Calculated properties

Formula	Space group	Theory	Remark	Néel temperature T_N from a fit to HSE06 energies of magnetic orderings [K]
CaCrSb	Pnma	HSE06 fit to orders, Monte Carlo	classical, and 290 K with the quantum factor	207